DFT results

r2SCAN+rVV10 predicts that SrCa8As6 [#148] has a unit cell volume (hexagonal axes, Z = 3) of 1295 Å³.
r2SCAN+U predicts that Na6NiO4 [#9] has a volume of the conventional unit cell of 571.1 Å³ and a number of atoms in the cell of 44.